First-principles data

Within r2SCAN+U on a learned potential's paths, Ba migration by the interstitial mechanism in Ba2CoGe2O7 in P-421m (charge: 2, path: the easiest) is found to have a migration barrier E$_m$ of 0.74 eV.

Zirconium hopping between interstitial positions in diamond-cubic Si (q = +1, unpaired electrons: 3) was studied in DFT (r2SCAN) (remark: If the spin changes on the way, to 1 unpaired electrons, the barrier in r2SCAN could be as low as 2.15 eV; If the spin changes on the way, to 1 unpaired electrons, the barrier in HSE06 could be as low as 2.20 eV), where its energy barrier for three-dimensional migration equals 2.52 eV.

Within HSE06 on a learned potential's paths, bismuth hopping between interstitial positions in Bi$_2$SeS$_2$ in #71 (ion charge: 3, path: the easiest) is found to have a migration barrier E$_m$ of 0.66 eV.

Within hybrid DFT (HSE06), the zinc–vacancy pair moving on the aluminum sublattice in zinc-blende AlAs (q = -4) (remark: The guest and the vacancy have formal charges of one sign, so they may repel, and be kept together only by the definition) is found to have an energy barrier for three-dimensional migration of 1.76 eV and an energy of the highest saddle point for an impurity jump of 1.45 eV.

Lithium vacancy (V$_{\mathrm{Li}}$) diffusion in hexagonal Li$_2$O$_2$ in #194 (ion charge: 1, path: the easiest) was studied in HSE06 on a learned potential's paths, where its migration barrier E$_m$ equals 0.35 eV.

Within DFT (r2SCAN), Na migration by the interstitial mechanism in LaAlO3 in R-3c (rhombohedral, charge +1) is found to have an energy barrier for three-dimensional migration of 1.14 eV.

Fluorine hopping between interstitial positions in ordered zinc-blende In$_{0.5}$Ga$_{0.5}$As (q = -1) was studied in DFT (r2SCAN) (remark: The lowest form's or the saddle's largest moves, in the smaller cell and then in HSE06, add up to over 0.8 Å, so HSE06's value is less sure), where its (0 0 1) in-plane migration barrier equals 0.67 eV and its upper-bound estimate of the three-dimensional migration energy barrier equals 1.36 eV.

Within hybrid DFT (HSE06), gold hopping between interstitial positions in rock-salt MgO (q = +1) (remark: this method missed its lab check) is found to have a migration barrier in all three dimensions of 0.38 eV.

Within DFT (r2SCAN), cobalt hopping between interstitial positions in zinc-blende ZnS (q = +2, unpaired electrons: 3) (remark: this method missed its lab check) is found to have a migration barrier in all three dimensions of 0.67 eV.

Chlorine vacancy (V$_{\mathrm{Cl}}$) diffusion in rock-salt RbCl (q = +1) was studied in CCSD(T) embedded in RPA+, where its migration barrier for the shortest hop (4.68 Å) equals 0.69 eV.

Phosphorus hopping between interstitial positions in zinc-blende CdTe (q = +1) was studied in hybrid DFT (HSE06) (remark: At the highest saddle the closed shell isn't the lowest electronic state), where its energy barrier for three-dimensional migration equals 0.74 eV.

Silver hopping between interstitial positions in zinc-blende BAs (q = +1) was studied in hybrid DFT (HSE06), where its energy barrier for three-dimensional migration equals 1.19 eV.